r2SCAN+rVV10 predicts that a TiAl(110)/KLuS2(0001) stack (remark: this method failed a lab check: work of separation) has a work of separation of 0.269 J/m2.

r2SCAN meta-GGA gives rock-salt KCl (space group Fm-3m) (remark: of the electrons alone, at long wavelengths) a refraction index of 1.50 and a birefringence magnitude of 0.000. Experimentally, it has a refractive index of 1.49 (at 1064 nm).

r2SCAN meta-GGA predicts that a Cd substitutional on Zn (Cd_Zn) in Ca3Cu2Zn2Sb4 (space group P-3m1) (substituted fraction x = 1/6) has a lattice parameter a of 4.456 Å, a c-axis length of 15.70 Å, a ⟨d⟩ from the doped site to its 4 NNs of 2.829 Å and a per-atom volume change ΔV/V_0 of 0.982 %.

HSE12 predicts that In2S3 (space group Imm2) (ε_[100] = -1%, uniaxial) has a calculated E_g^dir of 2.276 eV. As measured, unstrained In2S3 (β, I41/amd) has a smallest direct gap of 2.0 eV (300 K, optical).

r2SCAN meta-GGA predicts that Lu2O2(O2) (space group C2/m) has a lattice thermal conductivity along the a axis at room temperature from the Boltzmann transport equation with r2SCAN of 22.47 W m⁻¹ K⁻¹, a phonon thermal conductivity along b at room temperature from r²SCAN Boltzmann transport calculations of 21.74 W m⁻¹ K⁻¹, a lattice thermal conductivity along [001] at room temperature obtained by solving the BTE with r2SCAN force constants of 18.13 W m⁻¹ K⁻¹, a mean free path above which phonons carry half of the heat at room temperature (Boltzmann transport, r²SCAN) of 68.9 nm, a r2SCAN-BTE orientationally averaged lattice thermal conductivity at room temperature in the isotopically pure limit of 20.82 W m⁻¹ K⁻¹ and a four-phonon (4ph) share of scattering among the phonons responsible for heat transport at room temperature from the Peierls–Boltzmann equation in r2SCAN of 3.0 %.

GGA-PBEsol predicts that Fe7Ni (space group Im-3m) has a Drude plasma energy ħω_p in the majority-spin channel of 4.9 eV, a majority-spin density of states at the Fermi level of 0.44 per eV per atom, a λ_ep for majority-spin carriers of 0.22, an electron–phonon transport coupling constant λ_tr for majority-spin carriers of 0.22, a ħω_p (minority spin) of 2.1 eV and a N(E_F) for minority spin of 0.57 per eV per atom.

r2SCAN + spin-orbit coupling predicts that electrons in Bi6WO12 (space group R-3) has a Seebeck coefficient at 600 K and a carrier concentration of 1e+18 cm⁻³ of -611 uV/K, a Seebeck coefficient at 600 K and a carrier concentration of 1e+19 cm⁻³ of -414 uV/K, a Seebeck coefficient at 600 K and a carrier concentration of 1e+20 cm⁻³ of -233 uV/K and a Seebeck coefficient at 600 K and a carrier concentration of 1e+21 cm⁻³ of -108 uV/K.

r2SCAN+rVV10 gives Bi2MnSe4 (space group C2/m) a bandgap pressure coefficient α_P of -57.5 meV/GPa, a calculated band gap volume deformation potential of 2.08 eV, a calculated volume deformation potential of the minimum direct band gap of 1.23 eV, a relative change in magnetic moment per unit volumetric strain, (dM/M)/(dV/V) of 0.09 and a bulk modulus of elasticity of 36.1 GPa.

HSE06 hybrid DFT gives the C2H4LiO5P (021) surface (space group P21/c) (H termination above half a plane of H, LiO and 2 O, from the bulk band edges) a surface electron affinity (EA) of 0.79 eV.

PBEsol+DMFT gives Rb2V2BrCl5 (space group Amm2) (remark: not the ground state) a largest local d moment surviving at long times in the paramagnet of 2.914 μ_B and a largest instantaneous d-electron local moment of 3.007 μ_B.

r2SCAN+rVV10 gives Ge2As2Te5 (space group P-3m1) an average partial charge on germanium by Bader partitioning of 0.41 e, an average partial charge on arsenic by Bader partitioning of 0.19 e and an average partial charge on tellurium by Bader partitioning of -0.24 e.

r2SCAN+rVV10 gives C20H17NO2 (space group P1) a m_h at 6° to the (100) plane normal of 3.8 m₀ and an effective mass of holes at 5° to the c-axis of 9.0 m₀.